First-principles data

According to DFT-r2SCAN, SrLa2PbO6 (R-3) has a unit cell volume (hexagonal axes, Z = 3) of 501.5 Å³ and a volume per atom of 16.72 Å³. At the GFN1-xTB (tight binding) level, Cu4ICl3 (P-43m) shows a conventional cell volume of 183.2 Å³ and a number of atoms in the cell of 8. At the DFT-r2SCAN level, delta-WN (P-6m2) shows a cell volume V (2 atoms) of 20.50 Å³ and a volume per atom of 10.25 Å³. At the MS-PBEl level, BiInTe3 (R3m) shows a unit cell volume (hexagonal axes, 15 atoms) of 469.3 Å³ and a volume per atom of 31.29 Å³. At the SevenNet-0 (machine-learned potential) level, tantalum pentoxide (Ta2O5) (Cmmm) shows a cell volume V (Z = 2) of 198.0 Å³. At the DFT-HSE06 level, NaYBi2O6 (R3) shows a cell volume V (hexagonal axes) of 446.2 Å³ and a number of atoms in the cell of 30. According to DFT-r2SCAN, Y4CuTe3 (Cmmm) has a volume of the unit cell (16 atoms) of 450.4 Å³. At the DFT-PBEsol level, titanium monoselenide (TiSe) (P-6m2) shows a unit cell volume of 33.04 Å³ and a number of atoms in the cell of 2. According to SevenNet-l3i5 (machine-learned potential), Ga3AlAsSb3 (R3m) has a cell volume V (hexagonal axes) of 675.5 Å³ and a number of formula units Z of 3. According to rev-vdW-DF2, indium monosulfide (InS) (Cmcm) has a conventional cell volume (Z = 8) of 422.9 Å³. According to DFT-r2SCAN, MgZnSi2P4 (I-4) has a unit cell volume of 318.8 Å³ and a number of formula units Z of 2. At the DFT-PBEsol level, Ir2PdSi2 (P4/mbm) shows a unit cell volume of 136.0 Å³ and a number of atoms in the cell of 10. According to DFT (LDA), ZrNbSiN (R3m) has a volume of the conventional unit cell (hexagonal axes) of 170.2 Å³ and a number of atoms in the cell of 12. According to DFT-PBEsol, Sn2Zn4SSe5 (Cm) has a conventional cell volume of 597.5 Å³ and a number of atoms in the cell of 24. According to r2SCAN+U+rVV10, CsW3Cl9 (P-3) has a cell volume (26 atoms) of 649.2 Å³. At the DFT-PBEsol level, MgCd2Te3 (Pm) shows a cell volume V of 406.9 Å³, a number of atoms in the cell of 12 and a volume per atom of 33.90 Å³. According to DFT-r2SCAN, TiCo2B4 (Immm) has a conventional cell volume of 112.3 Å³ and a number of atoms in the cell of 14. According to HSEsol, Ce4Mn4SiGe3 (I4mm) has a conventional cell volume of 438.4 Å³, a number of atoms in the cell of 24 and a volume per atom of 18.27 Å³. At the SevenNet-0 (machine-learned potential) level, NiPt2Al4 (C2/m) shows a volume of the unit cell (14 atoms) of 214.6 Å³ and a volume per atom of 15.33 Å³. According to SevenNet-0 (machine-learned potential), RbCaCO3F (P-6m2) has a unit cell volume of 109.6 Å³, a number of atoms in the cell of 7 and a volume per atom of 15.65 Å³. At the MACE-MPA-0+D3(BJ) (machine-learned potential) level, BST50 (BaSrTi2O6) (Fm-3m) shows a cell volume (40 atoms) of 498.4 Å³. At the r2SCAN0 level, KBaP3O9·3H2O (P-1) shows a volume of the unit cell of 560.7 Å³ and a number of formula units Z of 2. At the r2SCAN-L level, KSb5S8 (Pc) shows a unit cell volume of 1524 Å³, a number of formula units Z of 4 and a volume per atom of 27.22 Å³. According to SevenNet-l3i5 (machine-learned potential), TiSi (Cmmm) has a unit cell volume (4 atoms) of 58.71 Å³ and a volume per atom of 14.68 Å³. At the DFT-r2SCAN level, Sr2InSn5 (Immm) shows a unit cell volume (Z = 2) of 457.0 Å³ and a volume per atom of 28.56 Å³. At the DFT-r2SCAN level, Hg5Te4S (R3m) shows a volume of the unit cell (hexagonal axes, 30 atoms) of 1004 Å³. At the DFT (LDA) level, Cd3In2GaP3Se3 (Cm) shows a unit cell volume (24 atoms) of 602.4 Å³ and a volume per atom of 25.10 Å³. According to DFT-PBE, ordered GeTe0.75Se0.25 (R3m) has a unit cell volume (hexagonal axes) of 652.6 Å³ and a number of atoms in the cell of 24. According to DFT-PBEsol, ZrTa2 (I4/mmm) has a cell volume (Z = 2) of 114.9 Å³. At the GFN1-xTB (tight binding) level, ordered Ge0.125Sn0.875 (P-43m) shows a unit cell volume of 261.3 Å³ and a number of atoms in the cell of 8. According to DFT-PBEsol, B2 ruthenium aluminide has a unit cell volume (2 atoms) of 26.35 Å³ and a volume per atom of 13.17 Å³. According to r2SCAN+rVV10, Ca3IrO5 (P-1) has a cell volume V of 232.7 Å³, a number of formula units Z of 2 and a volume per atom of 12.93 Å³.